{"compound": "copper vanadium oxide (Cu3VO4)", "space_group": "I-42m", "method": "r²SCAN", "m_e* (DOS) [m_0]": 0.60, "300 K effective density of conduction-band states N_C [per cm³]": 1.2e+19, "energy separation to the next conduction band [eV]": 0.39, "valence-band hole effective mass [m_0]": 2.4, "hole density-of-states effective mass [m_0]": 5.7, "effective density of states for holes at T = 300 K [per cm³]": 3.4e+20}
{"compound": "strontium beryllium zirconium nitride (SrBeZr2N4)", "space_group": "Cmcm", "method": "r²SCAN", "m_e* (DOS) [m_0]": 0.42, "300 K effective density of conduction-band states N_C [per cm³]": 7e+18, "energy separation to the next conduction band [eV]": 0.57, "valence-band hole effective mass [m_0]": 0.95, "hole density-of-states effective mass [m_0]": 1.4, "effective density of states for holes at T = 300 K [per cm³]": 4.3e+19}
{"compound": "strontium silver fluoride (Sr2AgF6)", "space_group": "Cmce", "method": "r²SCAN", "m_e* (DOS) [m_0]": 24, "300 K effective density of conduction-band states N_C [per cm³]": 3e+21, "energy offset of the next same-spin conduction band [eV]": 0.00, "opposite-spin CB edge relative to the overall CB minimum [eV]": 3.52, "hole density-of-states effective mass [m_0]": 18, "effective density of states for holes at T = 300 K [per cm³]": 2e+21}
{"compound": "cesium lanthanum yttrium oxide (Cs3La2YO6)", "space_group": "C2/m", "method": "r²SCAN", "m_e* (DOS) [m_0]": 1.2, "300 K effective density of conduction-band states N_C [per cm³]": 3.2e+19, "energy separation to the next conduction band [eV]": 1.02, "valence-band hole effective mass [m_0]": 3.3, "hole density-of-states effective mass [m_0]": 6.0, "effective density of states for holes at T = 300 K [per cm³]": 3.7e+20}
{"compound": "potassium gadolinium cadmium telluride (KGdCdTe3)", "space_group": "Cmcm", "method": "r2SCAN+rVV10", "m_e* (DOS) [m_0]": 24, "300 K effective density of conduction-band states N_C [per cm³]": 3e+21, "energy offset of the next same-spin conduction band [eV]": 0.00, "valence-band hole effective mass [m_0]": 0.57, "hole density-of-states effective mass [m_0]": 0.85, "effective density of states for holes at T = 300 K [per cm³]": 2e+19}
{"compound": "calcium copper thorium sulfide (Ca2Cu2ThS5)", "space_group": "C2/m", "method": "r²SCAN", "m_e* (DOS) [m_0]": 0.84, "300 K effective density of conduction-band states N_C [per cm³]": 1.9e+19, "energy separation to the next conduction band [eV]": 0.95, "valence-band hole effective mass [m_0]": 1.9, "hole density-of-states effective mass [m_0]": 3.3, "effective density of states for holes at T = 300 K [per cm³]": 1.5e+20}
{"compound": "lutetium copper oxide (LuCuO2)", "space_group": "R-3m", "method": "r²SCAN", "m_e* (DOS) [m_0]": 0.72, "300 K effective density of conduction-band states N_C [per cm³]": 1.5e+19, "energy separation to the next conduction band [eV]": 2.81, "valence-band hole effective mass [m_0]": 2.6, "hole density-of-states effective mass [m_0]": 14, "effective density of states for holes at T = 300 K [per cm³]": 1.3e+21}
{"compound": "UC10O2N2H10Cl4", "space_group": "P-1", "method": "r2SCAN+rVV10", "m_e* (DOS) [m_0]": 5.6, "300 K effective density of conduction-band states N_C [per cm³]": 3.3e+20, "energy separation to the next conduction band [eV]": 0.05, "valence-band hole effective mass [m_0]": 4.8, "hole density-of-states effective mass [m_0]": 4.9, "effective density of states for holes at T = 300 K [per cm³]": 2.7e+20}